Computed values

* CaPb(BO3)2 (space group R-3, #148): r²SCAN net magnetic moment 0.00 μB/formula unit
* Hf3Mo2C4 (space group R-3m, #166): r²SCAN net magnetisation per formula unit 0.00 Bohr magnetons
* K2ReN3 (space group Cmcm, #63): r2SCAN+rVV10 net magnetic moment 0.00 μB/formula unit
* TbMnN2 (space group P4/mmm, #123): r²SCAN (remark: 4f moments left out) magnetic moment 0.00 μB/formula unit
* CrWN2 (space group R-3m, #166): PBEsol (remark: not the ground state) net magnetic moment 2.67 μB/formula unit
* EuPd2Sn2 (space group P4/nmm, #129): r²SCAN net moment per formula unit 0.00 μB
* KBr2F (space group P-6m2, #187): r²SCAN total magnetic moment 0.00 μB/formula unit
* CoTeSe2 (space group P21/m): r2SCAN+rVV10 net moment 0.00 μB/formula unit
* YVCo3 (space group P3m1, #156): r²SCAN total magnetic moment 0.00 μB per formula unit
* L21 Ru2VGe: PBE total magnetic moment 1.0 μB per formula unit
* CeSiO (space group Cmcm, #63): r²SCAN magnetic moment 0.00 μB/formula unit
* Li4ZrO3(O2) (space group C2/m, #12): r2SCAN+rVV10 net magnetic moment 0.00 μB per formula unit
* FeNi3Be2 (space group P4/mmm): r²SCAN magnetic moment 3.69 μB/formula unit
* CuAsTe (space group P213): r²SCAN total spin moment 0.00 μB/formula unit
* Mn2CoAl (space group P4mm, #99): PBEsol+SOC net moment 6.68 μB/formula unit
* YAg3OBr4 (space group P4/nmm, #129): r²SCAN total magnetic moment per formula unit 0.00 μB
* SrZn2(AsO4)2 (space group P2_1/c, #14): HSE06 net magnetic moment 0.00 μB per formula unit
* RbKCo2F8 (space group Pmmn, #59): r²SCAN net magnetic moment 0.00 μB per formula unit
* Ti2SiC MAX phase: PBEsol magnetic moment per formula unit 0.00 μB
* PbGe12Si11O48 (space group P1, #1): r²SCAN net magnetisation per formula unit 0.00 Bohr magnetons
* CdFeO2 (space group P4/mmm): LAK (remark: another spin order may be lower) total magnetic moment per formula unit 3.85 μB
* Zn3Se2S (space group Cmc2_1, #36): HSE06+D3 magnetic moment 0.00 μB per formula unit
* LiMn2GaO4 (space group I-42m, #121): HISS (remark: not the ground state) net magnetic moment 10.0 μB per formula unit
* Ba2FeWO6 (space group I4/mmm, #139): r²SCAN net magnetic moment 0.00 μB per formula unit
* In10Pb3Te3 (space group I4/mmm, #139): r2SCAN+rVV10 magnetic moment 0.00 μB per formula unit
* FePd3B2 (space group Fmm2, #42): LDA (remark: not the ground state) magnetic moment 2.49 μB/formula unit
* CsCl-type TiZn: r²SCAN total magnetic moment per formula unit 0.00 μB
* Li2GaBO4 (space group Pmn2_1, #31): r²SCAN net magnetic moment 0.00 μB per formula unit
* TlCu2VO4 (space group P-42_1c, #114): PBEsol magnetic moment per formula unit 0.00 μB
* Ca3Co2Ge4 (space group C2/m): r²SCAN net magnetic moment 0.00 μB per formula unit
* barium tritelluride (space group P-42_1m, #113): HSEsol total spin moment 0.00 μB per formula unit
* KZn2Si2 (space group I4/mmm, #139): PBE total magnetic moment 0.00 μB/formula unit